{"formula": "junction between MgxZn1−xO (x = 0.25) and CdxZn1−xO (x = 0.0625) grown on GaN(10−10)", "xc": "HSE06 + spin-orbit coupling", "remark": "this method failed a lab check: barrier for holes", "valence band offset E_v(Mg0.25Zn0.75O) − E_v(Cd0.0625Zn0.9375O) [eV]": -0.273}
{"formula": "junction between LaScO3 and CaZrxHf1−xO3 (x = 0.5) grown on LaScO3(001)", "xc": "a dielectric-dependent hybrid + spin-orbit coupling", "valence band offset E_v(LaScO3) − E_v(CaZr0.5Hf0.5O3) [eV]": 0.498, "calculated band gap E_g of LaScO3 [eV]": 6.168, "calculated band gap E_g of CaZr0.5Hf0.5O3 [eV]": 6.317}
{"formula": "junction between CdxMg1−xSe (x = 0.125) and InP grown on InP(110)", "xc": "HSE06 + spin-orbit coupling", "valence band offset E_v(Cd0.125Mg0.875Se) − E_v(InP) [eV]": -1.174, "calculated band gap E_g of Cd0.125Mg0.875Se [eV]": 3.155, "calculated band gap E_g of InP [eV]": 1.384}
{"formula": "PbSnO3/CaSnO3 on KTaO3(001)", "xc": "a dielectric-dependent hybrid + spin-orbit coupling", "valence band offset E_v(PbSnO3) − E_v(CaSnO3) [eV]": 1.17, "calculated band gap E_g of PbSnO3 [eV]": 3.18, "calculated band gap E_g of CaSnO3 [eV]": 4.83}
{"formula": "junction between AlxGa1−xAs (x = 0.25) and Ge grown on GaAs(110)", "xc": "HSE06 + spin-orbit coupling", "valence band offset E_v(Al0.25Ga0.75As) − E_v(Ge) [eV]": -0.737, "calculated band gap E_g of Al0.25Ga0.75As [eV]": 1.624, "calculated band gap E_g of Ge [eV]": 0.711}
{"formula": "junction between Ge and Cd0.375Mg0.625S0.875Se0.125 grown on Ge(110)", "xc": "HSE06 + spin-orbit coupling", "valence band offset E_v(Ge) − E_v(Cd0.375Mg0.625S0.875Se0.125) [eV]": 2.359, "calculated band gap E_g of Ge [eV]": 0.716, "calculated band gap E_g of Cd0.375Mg0.625S0.875Se0.125 [eV]": 3.139}
{"formula": "GaN/Al0.3125Ga0.6875N on Al0.5Ga0.5N(10−10)", "xc": "HSE06 + spin-orbit coupling", "remark": "this method failed a lab check: barrier for holes", "valence band offset E_v(GaN) − E_v(Al0.3125Ga0.6875N) [eV]": 0.281}
{"formula": "junction between β-(AlxGa1−x)2O3 (x = 0.25) and β-Al1.25In0.25Ga0.5O3 grown on β-Al0.5Ga1.5O3(−201)", "xc": "a dielectric-dependent hybrid + spin-orbit coupling", "remark": "this method failed a lab check: barrier for holes", "valence band offset E_v(β-Al0.5Ga1.5O3) − E_v(β-Al1.25In0.25Ga0.5O3) [eV]": 0.0495}
{"formula": "BaTiO3/SrHfO3 on BaTiO3(001)", "xc": "a dielectric-dependent hybrid + spin-orbit coupling", "valence band offset E_v(BaTiO3) − E_v(SrHfO3) [eV]": 0.782, "calculated band gap E_g of BaTiO3 [eV]": 3.187, "calculated band gap E_g of SrHfO3 [eV]": 6.316}
{"formula": "junction between β-Al1.25In0.25Ga0.5O3 and β-(AlxGa1−x)2O3 (x = 0.375) grown on β-Al0.75Ga1.25O3(010)", "xc": "a dielectric-dependent hybrid + spin-orbit coupling", "remark": "this method failed a lab check: barrier for holes", "valence band offset E_v(β-Al1.25In0.25Ga0.5O3) − E_v(β-Al0.75Ga1.25O3) [eV]": -0.159}
{"formula": "junction between PbHfO3 and BaHfxGe1−xO3 (x = 0.75) grown on PbHfO3(001)", "xc": "a dielectric-dependent hybrid + spin-orbit coupling", "valence band offset E_v(PbHfO3) − E_v(BaHf0.75Ge0.25O3) [eV]": 1.088, "calculated band gap E_g of PbHfO3 [eV]": 3.484, "calculated band gap E_g of BaHf0.75Ge0.25O3 [eV]": 5.854}
{"formula": "junction between KNbO3 and PbTiO3 grown on SrTiO3(001)", "xc": "a dielectric-dependent hybrid + spin-orbit coupling", "valence band offset E_v(KNbO3) − E_v(PbTiO3) [eV]": -1.11, "calculated band gap E_g of KNbO3 [eV]": 2.98, "calculated band gap E_g of PbTiO3 [eV]": 2.41}
{"formula": "junction between AlxGa1−xN (x = 0.125) and AlxGa1−xN (x = 0.5625) grown on AlN(0001)", "xc": "HSE06 + spin-orbit coupling", "remark": "this method failed a lab check: barrier for holes", "valence band offset E_v(Al0.125Ga0.875N) − E_v(Al0.5625Ga0.4375N) [eV]": 0.408}
{"formula": "In0.625Al0.375P/Hg0.0625Zn0.9375Se0.875Te0.125 on Ge(110)", "xc": "HSE06 + spin-orbit coupling", "valence band offset E_v(In0.625Al0.375P) − E_v(Hg0.0625Zn0.9375Se0.875Te0.125) [eV]": 0.040, "calculated band gap E_g of In0.625Al0.375P [eV]": 2.075, "calculated band gap E_g of Hg0.0625Zn0.9375Se0.875Te0.125 [eV]": 1.867}
{"formula": "junction between CdS1−xSex (x = 0.6875) and GaSb grown on GaSb(110)", "xc": "HSE06 + spin-orbit coupling", "valence band offset E_v(CdS0.3125Se0.6875) − E_v(GaSb) [eV]": -1.571, "calculated band gap E_g of CdS0.3125Se0.6875 [eV]": 1.473, "calculated band gap E_g of GaSb [eV]": 0.593}
{"formula": "AlN/Al0.1875Ga0.8125N on GaN(0001)", "xc": "HSE06 + spin-orbit coupling", "remark": "this method failed a lab check: barrier for holes", "valence band offset E_v(AlN) − E_v(Al0.1875Ga0.8125N) [eV]": -0.360}